Simulation summary

Calculations on tetragonal Sc4TiN5 (#87) (spin-orbit: if heavy) with r2SCAN yield a ρ(300 K) for 8 nm × 8 nm wire (r2SCAN, SOC-corrected where applicable) of 39.2 μΩ·cm. Calculations on rhombohedral MoRu3Si4 (#146) (spin-orbit: if heavy) with r2SCAN yield a ρ(300 K) for 8 nm × 8 nm wire (r2SCAN, SOC-corrected where applicable) of 124.9 μΩ·cm.